Calculated properties

In₂GaAs₃ (space group P6₃mc, no. 186) by PBE -> unit cell volume 332.4 Å³, number of atoms in the cell 12